Computed values

With r2SCAN, we obtain for monoclinic Ir3As2P4 [No. 14] a B0 of 193 GPa.

With r2SCAN+rVV10, we obtain for Ta2WC2Te2 [P-3m1] a net spin moment of 0.00 μB per atom.

With r2SCAN+U, we obtain for monoclinic CrV2O5 [No. 9] a volumetric mass density of 4.78 g/cm³.

Calculations on Y replacing Zr (Y_Zr) in hafnium zirconate (HfZrO4) [No. 119] (20% Y doping) with PBEsol yield a theoretical E_LUMO − E_HOMO of 0.000 eV.

Calculations on hcp elemental cadmium (P = 3 GPa) with r2SCAN yield a frequency of the lowest Γ-point optical mode (negative values denote imaginary frequencies) of 47.33 cm-1.

With revPBE, we obtain for a 2D sheet of trigonal Sn3SiGeC3 [No. 156] (1-layer) (remark: doubtful: it includes the strain energy of another functional's geometry) an energy of cleavage of 0.07 J/m^2.

Calculations on monoclinic AlSn2TaO8 [No. 3] with r2SCAN yield a net spin moment of 0.00 μB per atom.

With PBE, we obtain for tetragonal RbMoF6 [No. 132] a site magnetic moment (max.) of 0.51 μ_B, a net magnetization of 0.00 T and an E(lowest non-FM order) − E(FM) of 0.0 meV per magnetic atom.